Crystal & Symmetry & Functional & Result \\
\hline
LiIrTe2 & P63/mmc & r2SCAN & unit cell volume (8 atoms) 195.6 Å³; volume per atom 24.45 Å³ \\
rhombohedral CaClSTl & No. 160 & rVV10 & volume of the conventional unit cell (hexagonal axes) 335.4 Å³; number of atoms in the cell 12 \\
monoclinic Rb2Te3Zr & No. 14 & r2SCAN+rVV10 & unit cell volume (24 atoms) 916.6 Å³ \\
tetragonal ordered LiMg0.5Cd0.5As & No. 115 & r2SCANh & cell volume 119.8 Å³; number of atoms in the cell 6; volume per atom 19.96 Å³ \\
orthorhombic Ca2GaPt2 & No. 71 & PET-MAD-S 1.6 (machine-learned potential) & cell volume (Z = 2) 211.8 Å³ \\
monoclinic O5Sr3Zr & No. 12 & r2SCAN & unit-cell volume (144 atoms) 2318 Å³; volume per atom 16.10 Å³ \\
CaLa2ZrO6 & R-3 & r2SCAN & conventional cell volume (hexagonal axes) 447.8 Å³; number of formula units Z 3 \\
Ga3AlSb4 & Amm2 & LDA & unit cell volume (16 atoms) 448.6 Å³; volume per atom 28.04 Å³ \\
CuFeSc2O5 & P-6m2 & r2SCAN+U & unit cell volume (9 atoms) 108.0 Å³ \\
cubic In3La & No. 221 & HSE06 & volume of the conventional unit cell (Z = 1) 108.3 Å³ \\
orthorhombic Ba4CoCuSi6 & No. 42 & SevenNet-0 (machine-learned potential) & volume of the conventional unit cell 1203 Å³; number of atoms in the cell 48 \\
rhombohedral ordered In0.75Al0.25Sb & No. 160 & r2SCAN & conventional cell volume (hexagonal axes, 24 atoms) 808.9 Å³ \\
Ba2AuF6 & Cmce & r2SCAN & unit cell volume 609.8 Å³; number of formula units Z 4; volume per atom 16.94 Å³ \\
orthorhombic ordered Mo0.75W0.25Si2 & No. 71 & PBEsol & cell volume (24 atoms) 319.5 Å³ \\
Zr2GeO2 & P-1 & r2SCAN & unit cell volume 626.0 Å³; number of atoms in the cell 40 \\
trigonal Ta2W7 & No. 164 & r2SCAN-L & volume of the conventional unit cell 148.2 Å³; number of formula units Z 1; volume per atom 16.47 Å³ \\
C4H8N6 & P21/c & r2SCAN+rVV10 & cell volume (72 atoms) 630.7 Å³ \\
Zr9Mo4Ni & P63/mmc & r2SCAN & unit-cell volume 565.3 Å³; number of atoms in the cell 28; volume per atom 20.19 Å³ \\
tetragonal BaBe2Ir2 & No. 139 & PBEsol & volume of the conventional unit cell (Z = 2) 184.7 Å³ \\
orthorhombic BaRh2Zn3 & No. 63 & r2SCAN & unit cell volume (Z = 4) 464.9 Å³; volume per atom 19.37 Å³ \\
tetragonal Co2FeO4 & No. 95 & r2SCAN+U & unit cell volume (28 atoms) 296.8 Å³ \\
Sr2NH & P-3m1 & r2SCAN+D3(BJ) & volume of the conventional unit cell 77.31 Å³; number of formula units Z 1 \\
monoclinic O4PSb & No. 11 & MACE-MPA-0+D3(BJ) (machine-learned potential) & cell volume 168.9 Å³; number of formula units Z 2 \\
tetragonal Ge2Na2Se6Zn & No. 140 & revPBE+D3 & cell volume (44 atoms) 1063 Å³ \\
orthorhombic InNaNb8 & No. 51 & r2SCAN+rVV10 & volume of the unit cell 387.8 Å³; number of atoms in the cell 20 \\
LiTbO2 & C2/m & r2SCAN & volume of the conventional unit cell 312.2 Å³; number of atoms in the cell 24; volume per atom 13.01 Å³ \\
MgZn2-type BaMg2 & - & r2SCAN & cell volume V (Z = 4) 407.3 Å³ \\
rhombohedral GaS & No. 166 & PBE+D3(BJ) & unit cell volume (hexagonal axes) 258.1 Å³; number of atoms in the cell 12 \\
tetragonal Al4BP5 & No. 119 & HSE06 & unit cell volume (20 atoms) 371.0 Å³ \\
tetragonal NaO4ScTl4 & No. 82 & r2SCAN & unit cell volume 423.2 Å³; number of atoms in the cell 20 \\
TiNbMo2 & C2/m & PBE & unit-cell volume 131.1 Å³; number of atoms in the cell 8 \\
monoclinic Ge3SSe3Te2 & No. 8 & rev-vdW-DF2 & unit cell volume (Z = 2) 442.9 Å³ \\